DFT results

With HSE06, we obtain for LuAl(BO3)2 (space group R-3) a volume of the conventional unit cell (hexagonal axes, Z = 3) of 285.3 Å³.

With optB86b-vdW, we obtain for GeSi₂ (space group C2/m) a volume of the conventional unit cell of 256.2 Å³ and a number of formula units Z of 4.